## SrSiO3 (space group P-1), C on O's site, site 2i at 0.44 0.69 0.86, in the growth that favours it most
r2SCAN with HSE06 band edges results
formation energy (charge +1, Fermi level at VBM): 0.81 eV
formation energy (charge -1, Fermi level at VBM): 6.97 eV
formation energy (charge -2, Fermi level at VBM): 10.69 eV